Mg3Al2Se6 (R3, #146) was studied in HSE06 hybrid DFT, where its volume of the conventional unit cell (hexagonal axes, Z = 3) equals 878.2 Å³.